Computed values

Task: estimate the r²SCAN+rVV10 with HSE06 band edges result for mercury on the selenium site in Hg₃MgSe₄ (P4̄3m) (in the growth regime where the defect forms most readily).
Answer: formation energy with Fermi level in mid gap 0.46 eV